{"compound": "GaCoMg2", "space_group": "P6_3/mmc, no. 194", "method": "r2SCAN+rVV10", "magnetic moment per atom [μ_B/atom]": 0.00}
{"compound": "GaRuO4", "space_group": "P21/c", "method": "r2SCAN meta-GGA", "crystallographic density Dx [g cm⁻³]": 6.29, "decomposition energy ΔEd (compound minus competing phases) [meV atom⁻¹]": 5, "atomization energy per atom [eV/atom]": 4.88}
{"compound": "Hf2Gd2O5S2", "space_group": "I4/mmm, no. 139", "method": "HSE06 hybrid DFT", "computed electronic band gap [eV]": 3.44}
{"compound": "Cu4RhY", "space_group": "Cmmm, no. 65", "method": "r2SCAN meta-GGA", "elastic tensor component C44 [GPa]": 59.0, "elastic tensor component C55 [GPa]": 51.5, "elastic tensor component C66 [GPa]": 63.5}
{"compound": "rock-salt lead selenide", "space_group": "Fm-3m, no. 225", "system": "strained +1.5% in shear between [110] and [001]", "method": "GFN1-xTB (tight binding)", "energy relative to the unstrained structure [meV atom⁻¹]": 0.320, "shear stress [GPa]": 0.269}
{"compound": "TiPdTe2", "space_group": "P2_1/c, no. 14", "method": "HSE06 hybrid DFT", "computed minimum direct energy gap [eV]": 0.28, "computed SOC-corrected band gap [eV]": 0.21, "computed Eg^dir (with SOC) [eV]": 0.21}
{"compound": "GaGe2Sb", "space_group": "I-42d, no. 122", "system": "Ga_i defect", "method": "a hydrogen-like model (on r2SCAN+rVV10's band mass)", "remark": "a hydrogen-like estimate", "donor ionization energy ΔED from the conduction band edge [eV]": 0.00, "energy separation between the deepest defect level and the nearest band edge [eV]": 0.00}
{"compound": "ZnCa2P2", "space_group": "Cmc2_1, no. 36", "method": "r2SCAN meta-GGA", "average on-site IFC (Ca) [N/m]": 86, "average on-site IFC (Zn) [N/m]": 87, "average on-site IFC (P) [N/m]": 116}
{"compound": "Sn2GaIn2Zn", "space_group": "Ibam, no. 72", "method": "r2SCAN meta-GGA", "average QTAIM charge of Zn [e]": 0.08, "average QTAIM charge of In [e]": 0.23, "average QTAIM charge of Ga [e]": -0.02, "average QTAIM charge of Sn [e]": -0.27}
{"compound": "Sn2HgAs2", "space_group": "R-3m, no. 166", "method": "r2SCAN+rVV10", "interband ε2 at 0.5 eV": 44, "interband ε2 at 0.75 eV": 26, "interband ε2 at 1 eV": 12, "interband ε2 at 1.25 eV": 9.5, "interband ε2 at 1.5 eV": 10, "interband ε2 at 2 eV": 20}
{"compound": "Ni2CoSc3", "space_group": "Cmmm, no. 65", "method": "r2SCAN meta-GGA", "Sc-3d N(EF) per eV per Sc atom": 0.43, "Co-3d N(EF) per eV per Co atom": 0.15, "Ni-3d N(EF) per eV per Ni atom": 0.33}
{"compound": "AlZn2CuS4", "space_group": "I-42m, no. 121", "method": "DFT (PBEsol)", "lowest zone-centre optic mode frequency (negative when imaginary) [cm^-1]": 85.65, "one-third of the trace of the high-frequency dielectric tensor": 6.517, "direction-averaged lattice contribution to the thermal conductivity at 300 K [W/m·K]": 15.26, "lattice thermal conductivity perpendicular to the c axis at 300 K [W/m·K]": 15.17, "c-axis component of the lattice thermal conductivity tensor at 300 K [W/m·K]": 15.43, "directionally averaged lattice thermal conductivity at 300 K without isotope scattering [W/m·K]": 15.57}